Crystal	Space group	Method	Result
Re3SbTe3	P-1	r2SCAN+rVV10	magnetic moment 0.00 μB/formula unit
Tl2WO4	P-3m1	DFT-HSE06	net moment 0.00 μB/formula unit
OsV	Pm-3m	DFT-r2SCAN	net magnetic moment 0.7 μB per formula unit
HgPdMg8	P4/mmm	DFT-r2SCAN	magnetic moment 0.00 μB/formula unit